Computed values

Calculations on hexagonal Au₂Mg₃PdY₃ (space group P6̄2m) with r2SCAN yield a Fermi-level density of states g(EF) in the presence of SOC of 0.80 per eV per atom.
Calculations on orthorhombic La₂PtRhSi₄ (space group Amm2) with r2SCAN yield a Fermi-level density of states g(EF) in the presence of SOC of 0.47 per eV per atom and an E_coh with spin-orbit coupling of 5.56 eV per atom.
Calculations on monoclinic Pt₇Zn₃ (space group C2/m) with r2SCAN yield a Fermi-level density of states g(EF) in the presence of SOC of 0.66 per eV per atom and an E_coh with spin-orbit coupling of 4.43 eV per atom.
Calculations on rhombohedral Hf₂MgSc₄ (space group R3̄m) with r2SCAN yield a Fermi-level density of states g(EF) in the presence of SOC of 0.73 per eV per atom and an E_coh with spin-orbit coupling of 4.23 eV per atom.